r2SCAN+rVV10 gives C6H11Cd2Cl5N2O3 (P-1) a me* at 23° from [1−10] of 5.2 m0, a me* at 12° from [110] of 7.9 m0 and an electron mass 10° off the c-axis of 17 m0.
r2SCAN gives La3GaCrS7 (P6_3) an effective mass of electrons in the (001) plane of 30 m0 and an electron mass parallel to the c-axis of 2.1 m0.
r2SCAN predicts that Pb4Sn2Sb2O13 (Imm2) has an electron effective mass along [100] of 0.29 m0, an electron mass parallel to the c-axis of 0.31 m0 and an electron effective mass along [010] of 0.33 m0.
r2SCAN gives Ca2(CN2)Cl2 (C2/m) a me* at 7° from [10−1] of 1.3 m0, a me* at 10° from [101] of 1.4 m0 and an electron effective mass along [010] of 2.1 m0.
r2SCAN+rVV10 predicts that NH4LiPO3F (P2_1/c) has an effective electron mass at 25° to the a* axis of 0.52 m0, an electron effective mass along [010] of 0.53 m0 and a me* at 4° from [10−1] of 0.54 m0.
r2SCAN+rVV10 gives C14H8AgN3O3 (P-1) an electron effective mass along a direction 14° from [100] of 0.51 m0 and a me* at 9° from [110] of 6.1 m0.
r2SCAN+rVV10 predicts that Rb10O3Br4 (I4/mmm) has an effective mass of electrons in the (001) plane of 0.38 m0 and an electron mass parallel to the c-axis of 0.42 m0.
r2SCAN gives SnF4 (I4_1/a) an effective mass of electrons in the (001) plane of 0.61 m0 and an electron mass parallel to the c-axis of 0.46 m0.
r2SCAN predicts that rutile ZnF2 (P42/mnm) has an effective mass of electrons in the (001) plane of 0.47 m0 and an electron mass parallel to the c-axis of 0.43 m0.
r2SCAN+rVV10 gives FrCeAuS3 (Cmcm) an electron effective mass along [100] of 14 m0.
r2SCAN+rVV10 gives Ca8As5H (I-4) an effective mass of electrons in the (001) plane of 2.9 m0 and an electron mass parallel to the c-axis of 1.8 m0.
r2SCAN+rVV10 predicts that C7H5N3OS (P2_1/c) has an electron effective mass along a direction 4° from [100] of 2.2 m0, an effective electron mass at 4° to the ab-plane normal of 8.3 m0 and an electron effective mass along [010] of 11 m0.
r2SCAN+rVV10 gives BaSr2In2As4 (C2/m) an electron effective mass along [010] of 0.13 m0, an effective electron mass at 22° to the ab-plane normal of 0.33 m0 and a me* along [10−1] of 2.3 m0.
r2SCAN+rVV10 gives TlYCl4 (C2/c) an effective electron mass at 3° to the ab-plane normal of 0.94 m0, an electron effective mass along [010] of 1.6 m0 and an electron effective mass along a direction 3° from [100] of 2.7 m0.
r2SCAN+rVV10 predicts that Na3La2NdTe6 (C2/m) has an effective electron mass at 5° to the ab-plane normal of 0.55 m0 and an electron effective mass perpendicular to that direction of 0.47 m0.
r2SCAN+rVV10 predicts that Fr3Sb2Br9 (P-3m1) has an effective mass of electrons in the (001) plane of 0.46 m0 and an electron mass parallel to the c-axis of 0.44 m0.
r2SCAN gives BaAuScSe2S (Cmcm) an electron effective mass along [100] of 0.50 m0, an electron mass parallel to the c-axis of 1.9 m0 and an electron effective mass along [010] of 2.1 m0.
In experiments on CuInTe2 (I-42d), the electron mass is 0.16 m_e (density-of-states, from fit to transport data, fit to electrical data). r2SCAN+rVV10 predicts that chalcopyrite CuInTe2 has an effective mass of electrons in the (001) plane of 0.061 m0 and an electron mass parallel to the c-axis of 0.073 m0.
r2SCAN+rVV10 gives Y3ScO4Br4 (Amm2) an electron mass parallel to the c-axis of 2.4 m0, an electron effective mass along [100] of 3.1 m0 and an electron effective mass along [010] of 5.4 m0.
r2SCAN+rVV10 gives C12H13N5O2 (P-1) a me* at 24° from [1−1−1] of 2.6 m0, a me* at 18° from [11−1] of 6.1 m0 and a me* at 23° from [101] of 38 m0.
r2SCAN+rVV10 predicts that Ba2InAlSe5 (Cmc2_1) has an electron effective mass along [100] of 0.21 m0, an electron effective mass along [010] of 0.44 m0 and an electron mass parallel to the c-axis of 0.55 m0.
r2SCAN+rVV10 predicts that BiAlSe (P2_1/m) has an electron effective mass along [010] of 0.26 m0, an electron effective mass along a direction 6° from [100] of 0.53 m0 and an effective electron mass at 6° to the ab-plane normal of 4.7 m0.
r2SCAN gives MgMnSc4S8 (R3m) an effective mass of electrons in the (001) plane of 0.85 m0 and an electron mass parallel to the c-axis of 1.1 m0.
r2SCAN predicts that BaCaNb4O12 (P4/mmm) has an effective mass of electrons in the (001) plane of 0.45 m0 and an electron mass parallel to the c-axis of 0.48 m0.
r2SCAN+rVV10 predicts that C8H14N6S2Zn (P-1) has an electron effective mass along a direction 16° from [100] of 1.8 m0, an electron mass 11° off the c-axis of 5.5 m0 and an electron effective mass at 11° from the normal to the ac plane of 24 m0.
r2SCAN predicts that Ag3NSeO3 (R3c) has an effective mass of electrons in the (001) plane of 0.43 m0 and an electron mass parallel to the c-axis of 0.58 m0.
r2SCAN+rVV10 gives AgBr3 (R-3m) an effective mass of electrons in the (001) plane of 0.74 m0 and an electron mass parallel to the c-axis of 0.13 m0.
r2SCAN+rVV10 gives LiClO2 (P4_2/ncm) an effective mass of electrons in the (001) plane of 0.92 m0 and an electron mass parallel to the c-axis of 2.8 m0.
r2SCAN+rVV10 gives FrKAt2 (R-3m) an effective mass of electrons in the (001) plane of 0.28 m0 and an electron mass parallel to the c-axis of 0.27 m0.
r2SCAN+rVV10 predicts that C18H20CuN2O4 (P-1) has an effective electron mass at 20° to the ab-plane normal of 18 m0 and an electron effective mass along a direction 9° from [100] of 48 m0.
r2SCAN+U gives LiFe(SeO4)Cl (P2_1/m) an electron effective mass along [010] of 0.53 m0, an electron effective mass along a direction 15° from [100] of 0.71 m0 and an effective electron mass at 15° to the ab-plane normal of 1.0 m0.
r2SCAN gives B2O3 (P212121) an electron mass parallel to the c-axis of 0.69 m0, an electron effective mass along [100] of 0.87 m0 and an electron effective mass along [010] of 1.3 m0.